First-principles data

We ran PET-MAD-S 1.6 (machine-learned potential) on SiGe7 (P-43m) and found that its unit cell volume (8 atoms) is 180.4 Å³.
We ran PET-OMat-S (machine-learned potential) on IrCoGe2Si2 (R-3m) and found that its unit cell volume (hexagonal axes) is 275.7 Å³ and its number of atoms in the cell is 18.
We ran r²SCAN on Zn2Au6Cu (C2/m) and found that its unit cell volume is 290.3 Å³, its number of formula units Z is 2 and its volume per atom is 16.13 Å³.
When LaNbO4 (I41/a) is calculated with CHGNet 0.3.0 (machine-learned potential), the unit cell volume is 348.0 Å³, the number of atoms in the cell is 24 and the volume per atom is 14.50 Å³.
We ran rev-vdW-DF2 on Ag3Rb3Sb2 (R-3m) and found that its unit cell volume (hexagonal axes) is 813.7 Å³ and its number of atoms in the cell is 24.
We ran r²SCAN on Sr2Rh2Si (C2/c) and found that its unit cell volume (Z = 4) is 452.8 Å³ and its volume per atom is 22.64 Å³.
We ran PBE+D3(BJ) on Ga4In4SSe7 (P3m1) and found that its unit cell volume is 423.5 Å³ and its number of formula units Z is 1.
When In3PTe3 (Pmn21) is calculated with r²SCAN+rVV10, the unit cell volume (14 atoms) is 457.2 Å³.
We ran r²SCAN+rVV10 on KRbI2 (R-3m) and found that its unit cell volume (hexagonal axes, 12 atoms) is 549.1 Å³.
We ran PBEsol on Cr2MgO5 (Cmcm) and found that its unit cell volume (32 atoms) is 394.6 Å³ and its volume per atom is 12.33 Å³.
We ran PET-OMAD-S (machine-learned potential) on BiIn2Ag2 (Cm) (remark: doubtful: it relaxed to a cell whose proportions differ from the given one's by over 8%) and found that its unit cell volume (Z = 2) is 225.0 Å³.
When CuK5TeS2 (P4/mmm) is calculated with r²SCAN+rVV10, the unit cell volume (9 atoms) is 358.7 Å³.